First-principles data

Within r2SCAN+U, Cu$_{5}$Cr$_{2}$O$_{2}$(PO$_{4}$)$_{4}$ (C2/m, monoclinic) is found to have a Cu 3d orbital occupancy per atom of 9.2, a barycentre of the filled part of the Cu 3d band referenced to the valence band edge E$_{v}$ of -3.74 eV, a Cr 3d orbital occupancy per atom of 4.0, a barycentre of the filled part of the Cr 3d band referenced to the valence band edge E$_{v}$ of -2.15 eV, a P 3p orbital occupancy per atom of 1.0 and a barycentre of the filled part of the P 3p band referenced to the valence band edge E$_{v}$ of -5.88 eV.

Within r2SCAN, Y$_{8}$CuZn$_{2}$ (C2/m, monoclinic) is found to have an Y 4d orbital occupancy per atom of 2.2, a band center ε_4d − E$_{F}$ of occupied Y states of -1.27 eV, a Cu 3d orbital occupancy per atom of 9.7, a band center ε_3d − E$_{F}$ of occupied Cu states of -3.07 eV, a Zn 3d orbital occupancy per atom of 9.9 and a band center ε_3d − E$_{F}$ of occupied Zn states of -7.27 eV.

YScZn17 (R3m) was studied in r2SCAN, where its Y 4d orbital occupancy per atom equals 3.1, its band center ε_4d − E$_{F}$ of occupied Y states equals -2.17 eV, its Sc 3d orbital occupancy per atom equals 2.3, its band center ε_3d − E$_{F}$ of occupied Sc states equals -1.56 eV, its Zn 3d orbital occupancy per atom equals 10 and its band center ε_3d − E$_{F}$ of occupied Zn states equals -7.84 eV.

Within r2SCAN+U, K$_{5}$Pu$_{3}$O$_{12}$ (P-62m, hexagonal) is found to have a K 3p orbital occupancy per atom of 6.0, a band center ε_3p − E$_{F}$ of occupied K states of -12.82 eV, a Pu 6d orbital occupancy per atom of 1.6, a band center ε_6d − E$_{F}$ of occupied Pu states of -4.27 eV, a Pu 5f orbital occupancy per atom of 4.7 and a band center ε_5f − E$_{F}$ of occupied Pu states of -2.87 eV.

Ra$_{2}$MgPuO$_{6}$ (Fm-3m, cubic) was studied in r2SCAN+U, where its Pu 6d orbital occupancy per atom equals 1.8, its barycentre of the filled part of the Pu 6d band referenced to the valence band edge E$_{v}$ equals -3.66 eV, its Pu 5f orbital occupancy per atom equals 4.7, its barycentre of the filled part of the Pu 5f band referenced to the valence band edge E$_{v}$ equals -2.12 eV, its O 2p orbital occupancy per atom equals 4.9 and its barycentre of the filled part of the O 2p band referenced to the valence band edge E$_{v}$ equals -2.31 eV.

CrPd$_{3}$Au$_{2}$ (Cmmm, orthorhombic) was studied in r2SCAN, where its Cr 3d orbital occupancy per atom equals 4.8, its band center ε_3d − E$_{F}$ of occupied Cr states equals -1.60 eV, its Pd 4d orbital occupancy per atom equals 9.4, its band center ε_4d − E$_{F}$ of occupied Pd states equals -2.40 eV, its Au 5d orbital occupancy per atom equals 9.7 and its band center ε_5d − E$_{F}$ of occupied Au states equals -4.29 eV.

Within r2SCAN, Cs$_{2}$Au$_{2}$Tl (C2/c, monoclinic) is found to have a Tl 6p orbital occupancy per atom of 1.9 and a band center ε_6p − E$_{F}$ of occupied Tl states of -2.16 eV.

Within r2SCAN+rVV10, MnV$_{2}$Te$_{6}$ (C2/m, monoclinic) is found to have a Mn 3d orbital occupancy per atom of 5.5, a band center ε_3d − E$_{F}$ of occupied Mn states of -3.35 eV, a V 3d orbital occupancy per atom of 3.9, a band center ε_3d − E$_{F}$ of occupied V states of -1.77 eV, a Te 5s orbital occupancy per atom of 1.9 and a band center ε_5s − E$_{F}$ of occupied Te states of -11.22 eV.

Sr$_{3}$Au$_{9}$Sn$_{2}$ (Immm, orthorhombic) was studied in r2SCAN, where its Au 5d orbital occupancy per atom equals 9.8, its band center ε_5d − E$_{F}$ of occupied Au states equals -4.41 eV, its Sn 5s orbital occupancy per atom equals 1.7, its band center ε_5s − E$_{F}$ of occupied Sn states equals -7.23 eV, its Sn 5p orbital occupancy per atom equals 3.0 and its band center ε_5p − E$_{F}$ of occupied Sn states equals -3.40 eV.

Within r2SCAN, Mg4Ag2In3 (P-1) is found to have an Ag 4d orbital occupancy per atom of 9.8, a band center ε_4d − E$_{F}$ of occupied Ag states of -5.26 eV, an In 5s orbital occupancy per atom of 1.5, a band center ε_5s − E$_{F}$ of occupied In states of -5.62 eV, an In 5p orbital occupancy per atom of 3.0 and a band center ε_5p − E$_{F}$ of occupied In states of -3.05 eV.

La$_{6}$RuAu$_{5}$ (Immm, orthorhombic) was studied in r2SCAN, where its La 5d orbital occupancy per atom equals 2.2, its band center ε_5d − E$_{F}$ of occupied La states equals -2.34 eV, its La 4f orbital occupancy per atom equals 0.2, its band center ε_4f − E$_{F}$ of occupied La states equals -1.97 eV, its Ru 4d orbital occupancy per atom equals 7.4 and its band center ε_4d − E$_{F}$ of occupied Ru states equals -1.74 eV.

Hf4WZn3 (P4/mmm) was studied in r2SCAN, where its Hf 5d orbital occupancy per atom equals 3.4, its band center ε_5d − E$_{F}$ of occupied Hf states equals -1.87 eV, its W 5d orbital occupancy per atom equals 5.1, its band center ε_5d − E$_{F}$ of occupied W states equals -1.64 eV, its Zn 3d orbital occupancy per atom equals 9.9 and its band center ε_3d − E$_{F}$ of occupied Zn states equals -7.23 eV.

Within r2SCAN, Sr$_{2}$Ti$_{6}$O$_{11}$N$_{2}$ (Cm, monoclinic) is found to have a Ti 3d orbital occupancy per atom of 2.0, a barycentre of the filled part of the Ti 3d band referenced to the valence band edge E$_{v}$ of -3.31 eV, an O 2p orbital occupancy per atom of 5.0, a barycentre of the filled part of the O 2p band referenced to the valence band edge E$_{v}$ of -2.96 eV, a N 2p orbital occupancy per atom of 4.1 and a barycentre of the filled part of the N 2p band referenced to the valence band edge E$_{v}$ of -1.35 eV.

SrCaMnSe$_{3}$ (Cmcm, orthorhombic) was studied in r2SCAN+rVV10, where its Mn 3d orbital occupancy per atom equals 5.4, its barycentre of the filled part of the Mn 3d band referenced to the valence band edge E$_{v}$ equals -2.51 eV, its Se 4p orbital occupancy per atom equals 5.2 and its barycentre of the filled part of the Se 4p band referenced to the valence band edge E$_{v}$ equals -1.97 eV.

Within r2SCAN, Sc5Sn3S (P63/mcm) is found to have a S 3p orbital occupancy per atom of 4.7 and a band center ε_3p − E$_{F}$ of occupied S states of -5.11 eV.

Y4ScRu5 (P4/mmm) was studied in r2SCAN, where its Y 4d orbital occupancy per atom equals 2.1, its band center ε_4d − E$_{F}$ of occupied Y states equals -1.82 eV, its Sc 3d orbital occupancy per atom equals 1.7, its band center ε_3d − E$_{F}$ of occupied Sc states equals -1.66 eV, its Ru 4d orbital occupancy per atom equals 7.5 and its band center ε_4d − E$_{F}$ of occupied Ru states equals -1.44 eV.

Within r2SCAN, Ca$_{2}$PdGa$_{3}$ (P6$_{3}$/mmc, hexagonal) is found to have a Pd 4d orbital occupancy per atom of 9.3, a band center ε_4d − E$_{F}$ of occupied Pd states of -3.41 eV, a Ga 4s orbital occupancy per atom of 1.2, a band center ε_4s − E$_{F}$ of occupied Ga states of -6.36 eV, a Ga 4p orbital occupancy per atom of 2.6 and a band center ε_4p − E$_{F}$ of occupied Ga states of -2.77 eV.

Tl$_{2}$CuGeBr$_{5}$ (Cmc2$_{1}$, orthorhombic) was studied in r2SCAN+rVV10, where its Tl 6s orbital occupancy per atom equals 1.9, its barycentre of the filled part of the Tl 6s band referenced to the valence band edge E$_{v}$ equals -4.80 eV, its Tl 6p orbital occupancy per atom equals 0.9, its Cu 3d orbital occupancy per atom equals 9.9, its barycentre of the filled part of the Cu 3d band referenced to the valence band edge E$_{v}$ equals -0.81 eV and its Ge 4s orbital occupancy per atom equals 2.0.

Within r2SCAN+rVV10, AgGe$_{2}$SbTe$_{4}$ (Fmm2, orthorhombic) is found to have an Ag 4d orbital occupancy per atom of 9.9, a band center ε_4d − E$_{F}$ of occupied Ag states of -4.31 eV, a Ge 4s orbital occupancy per atom of 1.9, a band center ε_4s − E$_{F}$ of occupied Ge states of -7.71 eV, a Ge 4p orbital occupancy per atom of 2.2 and a Sb 5s orbital occupancy per atom of 1.9.

Pd3PtCu12 (P4/mmm) was studied in r2SCAN, where its Pd 4d orbital occupancy per atom equals 9.5, its band center ε_4d − E$_{F}$ of occupied Pd states equals -2.98 eV, its Pt 5d orbital occupancy per atom equals 9.3, its band center ε_5d − E$_{F}$ of occupied Pt states equals -3.18 eV, its Cu 3d orbital occupancy per atom equals 9.8 and its band center ε_3d − E$_{F}$ of occupied Cu states equals -2.51 eV.

Y$_{2}$Ni$_{4}$PtGe$_{3}$ (P-4m2, tetragonal) was studied in r2SCAN, where its Y 4d orbital occupancy per atom equals 2.1, its band center ε_4d − E$_{F}$ of occupied Y states equals -2.81 eV, its Ni 3d orbital occupancy per atom equals 8.9, its band center ε_3d − E$_{F}$ of occupied Ni states equals -2.04 eV, its Pt 5d orbital occupancy per atom equals 9.0 and its band center ε_5d − E$_{F}$ of occupied Pt states equals -3.72 eV.

Within r2SCAN, HfZr$_{6}$Ti$_{2}$ (P6/mmm, hexagonal) is found to have a Hf 5d orbital occupancy per atom of 2.8, a band center ε_5d − E$_{F}$ of occupied Hf states of -1.75 eV, a Zr 4d orbital occupancy per atom of 3.3, a band center ε_4d − E$_{F}$ of occupied Zr states of -1.57 eV, a Ti 3d orbital occupancy per atom of 2.6 and a band center ε_3d − E$_{F}$ of occupied Ti states of -1.34 eV.

Within r2SCAN, Ba$_{2}$RhPt$_{3}$As$_{4}$ (P-4m2, tetragonal) is found to have an As 4s orbital occupancy per atom of 1.7, a band center ε_4s − E$_{F}$ of occupied As states of -11.55 eV, an As 4p orbital occupancy per atom of 3.7 and a band center ε_4p − E$_{F}$ of occupied As states of -4.01 eV.

Within r2SCAN, GdMgAg (P-62m, hexagonal) is found to have a Gd 5d orbital occupancy per atom of 2.4, a band center ε_5d − E$_{F}$ of occupied Gd states of -1.60 eV, a Gd 4f orbital occupancy per atom of 7.0, a band center ε_4f − E$_{F}$ of occupied Gd states of -5.86 eV, an Ag 4d orbital occupancy per atom of 9.8 and a band center ε_4d − E$_{F}$ of occupied Ag states of -5.31 eV.